{"compound": "GaAlN2", "space_group": "R3m", "method": "PBEsol", "unit cell volume (hexagonal axes, 12 atoms) [Å³]": 131.1}
{"compound": "In3AsSe3", "space_group": "#31", "method": "r²SCAN+rVV10", "unit cell volume (14 atoms) [Å³]": 408.0}
{"compound": "Mg2Hg2SSe3", "space_group": "R3m", "method": "PBE0", "cell volume (hexagonal axes, 24 atoms) [Å³]": 646.6, "volume per atom [Å³]": 26.94}
{"compound": "InBaGeH", "space_group": "#156", "method": "vdW-DF-C09", "unit-cell volume (Z = 1) [Å³]": 93.17, "volume per atom [Å³]": 23.29}
{"compound": "Mg4S2I3Br", "space_group": "Cm", "method": "rVV10", "unit cell volume [Å³]": 528.2, "number of formula units Z": 2}
{"compound": "ilmenite-type sodium metaniobate", "method": "r2SCAN", "unit-cell volume (hexagonal axes, Z = 6) [Å³]": 384.1}
{"compound": "BiLaSbO6", "space_group": "#2", "method": "r²SCAN+rVV10", "volume of the unit cell [Å³]": 513.4, "number of formula units Z": 4, "volume per atom [Å³]": 14.26}
{"compound": "X1-lanthanum monosilicate", "method": "r2SCAN", "volume of the conventional unit cell (Z = 4) [Å³]": 469.4, "volume per atom [Å³]": 14.67}
{"compound": "In4GeS3", "space_group": "I4/mmm", "method": "PBEsol", "unit cell volume [Å³]": 346.1, "number of formula units Z": 2, "volume per atom [Å³]": 21.63}
{"compound": "Sn2Ag3Ni3", "space_group": "#25", "method": "MACE-MPA-0 (machine-learned potential)", "unit cell volume [Å³]": 128.9, "number of formula units Z": 1}
{"compound": "Mo3TaTi2", "space_group": "#65", "method": "PET-OMAD-S (machine-learned potential)", "volume of the conventional unit cell [Å³]": 188.6, "number of atoms in the cell": 12, "volume per atom [Å³]": 15.72}
{"compound": "In5GaSe4S2", "space_group": "Cm", "method": "PET-OMat-S+D3(BJ) (machine-learned potential)", "volume of the conventional unit cell [Å³]": 660.5, "number of formula units Z": 2}
{"compound": "PbTiO2Te", "space_group": "Pmm2", "method": "rev-vdW-DF2", "cell volume (5 atoms) [Å³]": 103.4}
{"compound": "TaLa4As2Te", "space_group": "#10", "method": "PBEsol", "cell volume V [Å³]": 234.9, "number of atoms in the cell": 8}
{"compound": "Au4Cu3", "space_group": "I4/mmm", "method": "EAM (force field)", "remark": "doubtful: it relaxed to a cell whose proportions differ from the given one's by over 8%", "unit cell volume [Å³]": 201.1, "number of formula units Z": 2}
{"compound": "FeGe3", "space_group": "#2", "method": "r2SCAN", "unit-cell volume (8 atoms) [Å³]": 125.5}
{"compound": "Mn4NbV3", "space_group": "#47", "method": "MACE-MPA-0 (machine-learned potential)", "conventional cell volume [Å³]": 101.0, "number of formula units Z": 1}
{"compound": "MoScC2", "space_group": "#194", "method": "r²SCAN+SOC", "conventional cell volume [Å³]": 88.61, "number of formula units Z": 2}
{"compound": "CuAgO2", "space_group": "#53", "method": "PBEsol", "conventional cell volume [Å³]": 98.50, "number of formula units Z": 2}
{"compound": "CoMgGe", "space_group": "#62", "method": "r2SCAN", "volume of the conventional unit cell [Å³]": 175.3, "number of atoms in the cell": 12, "volume per atom [Å³]": 14.61}
{"compound": "ZrNb3C4", "space_group": "Pm-3m", "method": "LDA", "conventional cell volume [Å³]": 89.01, "number of atoms in the cell": 8}
{"compound": "IrRhCo2", "space_group": "#25", "method": "PET-OMat-S (machine-learned potential)", "unit cell volume [Å³]": 50.32, "number of formula units Z": 1}
{"compound": "Cs2CdGeO4", "space_group": "Pca21", "method": "r²SCAN+rVV10", "unit cell volume (64 atoms) [Å³]": 1227}
{"compound": "Tb2SmLi3S6", "space_group": "#12", "method": "r2SCAN", "volume of the conventional unit cell [Å³]": 501.4, "number of atoms in the cell": 24, "volume per atom [Å³]": 20.89}
{"compound": "NaBrF", "space_group": "#139", "method": "LDA", "unit cell volume (12 atoms) [Å³]": 214.3}
{"compound": "PdRhLaSbAs", "space_group": "#129", "method": "r2SCAN", "unit cell volume (10 atoms) [Å³]": 207.1}
{"compound": "CrNi4", "space_group": "I4/m", "method": "TM", "cell volume V [Å³]": 104.3, "number of formula units Z": 2}
{"compound": "PdFeBi2O6", "space_group": "#2", "method": "r²SCAN+U+rVV10", "unit cell volume (Z = 1) [Å³]": 145.9}
{"compound": "alpha-dititanium trioxide", "method": "SevenNet-l3i5 (machine-learned potential)", "volume of the unit cell (hexagonal axes, 30 atoms) [Å³]": 316.5}
{"compound": "Mn3NaAsTe2", "space_group": "#11", "method": "r2SCAN", "unit-cell volume [Å³]": 385.3, "number of atoms in the cell": 14}
{"compound": "Ga3AlN2Sb2", "space_group": "R3m", "method": "HSE06", "volume of the unit cell (hexagonal axes) [Å³]": 455.2, "number of atoms in the cell": 24}
{"compound": "SnAg2BaS4", "space_group": "#23", "method": "HSEsol", "unit cell volume [Å³]": 390.6, "number of atoms in the cell": 16, "volume per atom [Å³]": 24.41}